Simulation summary

Q: What does r2SCAN+rVV10 shifted to the HSE06 gap give for Ag₂BeSnSe₄ (silver beryllium tin selenide) (space group I4̄, tetragonal)?
A: The computed onset–gap separation (E_onset − E_gap) is 0.13 eV, the direct absorption onset at α = 10 μm⁻¹ is 2.37 eV, the direct contribution to the absorption coefficient at 589 nm is 5.8 per μm and the ideal PCE at 0.5 μm absorber thickness (direct transitions only) is 29.1 %.

Q: What does r2SCAN+rVV10 shifted to the HSE06 gap give for RbCrSnSe₄ (rubidium chromium tin selenide) (space group Pm, monoclinic)?
A: The computed onset–gap separation (E_onset − E_gap) is 0.46 eV, the direct absorption onset at α = 10 μm⁻¹ is 2.36 eV, the direct contribution to the absorption coefficient at 589 nm is 4.7 per μm and the ideal PCE at 0.5 μm absorber thickness (direct transitions only) is 19.7 %.

Task: estimate the r2SCAN shifted to the HSE06 gap result for HgMnS₂ (mercury manganese sulfide) (space group R3̄m, rhombohedral).
Answer: computed onset–gap separation (E_onset − E_gap) 0.63 eV, direct absorption onset at α = 10 μm⁻¹ 1.10 eV, direct contribution to the absorption coefficient at 589 nm 58 per μm and ideal PCE at 0.5 μm absorber thickness (direct transitions only) 0.4 %

Task: estimate the r2SCAN+rVV10 shifted to the HSE06 gap result for Br1 I1 O1 Rb4 (space group Cmcm, orthorhombic).
Answer: computed onset–gap separation (E_onset − E_gap) 0.61 eV, direct absorption onset at α = 10 μm⁻¹ 5.59 eV, direct contribution to the absorption coefficient at 589 nm 0.56 per μm and ideal PCE at 0.5 μm absorber thickness (direct transitions only) 12.9 %

Task: estimate the r2SCAN+rVV10 shifted to the HSE06 gap result for InGa3Se4 (space group P63mc).
Answer: computed onset–gap separation (E_onset − E_gap) 0.19 eV, direct absorption onset at α = 10 μm⁻¹ 3.40 eV, direct contribution to the absorption coefficient at 589 nm 1.6 per μm and ideal PCE at 0.5 μm absorber thickness (direct transitions only) 23.5 %

Q: What does r2SCAN+rVV10 shifted to the HSE06 gap give for Br1 Cl1 H1 U1 (space group R3m, rhombohedral)?
A: The computed onset–gap separation (E_onset − E_gap) is 0.01 eV, the direct absorption onset at α = 10 μm⁻¹ is 2.44 eV, the direct contribution to the absorption coefficient at 589 nm is 0.00 per μm and the ideal PCE at 0.5 μm absorber thickness (direct transitions only) is 15.4 %.

Q: What does r2SCAN shifted to the HSE06 gap give for Ag2 F7 Ge1 (space group C2/c, monoclinic)?
A: The computed onset–gap separation (E_onset − E_gap) is 0.01 eV and the direct absorption onset at α = 10 μm⁻¹ is 1.45 eV.

Task: estimate the r2SCAN+U shifted to the HSE06 gap result for Cd₂Fe₃O₈ (cadmium iron oxide) (space group C2, monoclinic).
Answer: computed onset–gap separation (E_onset − E_gap) 0.25 eV, direct absorption onset at α = 10 μm⁻¹ 2.24 eV, direct contribution to the absorption coefficient at 589 nm 6.4 per μm and ideal PCE at 0.5 μm absorber thickness (direct transitions only) 25.1 %

Task: estimate the r2SCAN+rVV10 shifted to the HSE06 gap result for Ge1 Pd1 S2 Te1 (space group C2/m, monoclinic).
Answer: computed onset–gap separation (E_onset − E_gap) 0.29 eV, direct absorption onset at α = 10 μm⁻¹ 2.31 eV, direct contribution to the absorption coefficient at 589 nm 2.6 per μm and ideal PCE at 0.5 μm absorber thickness (direct transitions only) 20.7 %

Q: What does r2SCAN+U shifted to the HSE06 gap give for BiFeO₃ (bismuth ferrite) (space group R3̄c, rhombohedral)?
A: The computed onset–gap separation (E_onset − E_gap) is 0.11 eV, the direct absorption onset at α = 10 μm⁻¹ is 3.31 eV, the direct contribution to the absorption coefficient at 589 nm is 0.00 per μm and the ideal PCE at 0.5 μm absorber thickness (direct transitions only) is 7.4 %.

Task: estimate the r2SCAN+U shifted to the HSE06 gap result for MgCo5(P2O7)4 (space group P-1).
Answer: computed onset–gap separation (E_onset − E_gap) 0.00 eV, direct absorption onset at α = 10 μm⁻¹ 2.76 eV, direct contribution to the absorption coefficient at 589 nm 0.48 per μm and ideal PCE at 0.5 μm absorber thickness (direct transitions only) 18.4 %

Q: What does r2SCAN shifted to the HSE06 gap give for Cu4 Ge1 S4 (space group P2₁/c, monoclinic)?
A: The computed onset–gap separation (E_onset − E_gap) is 0.07 eV, the direct absorption onset at α = 10 μm⁻¹ is 2.44 eV, the direct contribution to the absorption coefficient at 589 nm is 7.6 per μm and the ideal PCE at 0.5 μm absorber thickness (direct transitions only) is 30.9 %.

Q: What does r2SCAN shifted to the HSE06 gap give for Sr2Zn2Sb2O (space group P63/mmc)?
A: The computed onset–gap separation (E_onset − E_gap) is 0.63 eV, the direct absorption onset at α = 10 μm⁻¹ is 2.56 eV, the direct contribution to the absorption coefficient at 589 nm is 3.3 per μm and the ideal PCE at 0.5 μm absorber thickness (direct transitions only) is 15.5 %.

Task: estimate the r2SCAN+rVV10 shifted to the HSE06 gap result for Ba4SbAsBr2 (space group P2/m).
Answer: computed onset–gap separation (E_onset − E_gap) 0.15 eV, direct absorption onset at α = 10 μm⁻¹ 2.15 eV, direct contribution to the absorption coefficient at 589 nm 9.6 per μm and ideal PCE at 0.5 μm absorber thickness (direct transitions only) 29.0 %

Task: estimate the r2SCAN shifted to the HSE06 gap result for SrZn₂P₂ (strontium zinc phosphide) (space group P3̄m1, trigonal).
Answer: computed onset–gap separation (E_onset − E_gap) 1.01 eV, direct absorption onset at α = 10 μm⁻¹ 2.93 eV, direct contribution to the absorption coefficient at 589 nm 0.34 per μm and ideal PCE at 0.5 μm absorber thickness (direct transitions only) 9.9 %

Task: estimate the r2SCAN+rVV10 shifted to the HSE06 gap result for Cs₂Y₂NpSe₆ (cesium yttrium neptunium selenide) (space group C2/m, monoclinic).
Answer: computed onset–gap separation (E_onset − E_gap) 0.28 eV, direct absorption onset at α = 10 μm⁻¹ 3.17 eV, direct contribution to the absorption coefficient at 589 nm 0.00 per μm and ideal PCE at 0.5 μm absorber thickness (direct transitions only) 7.0 %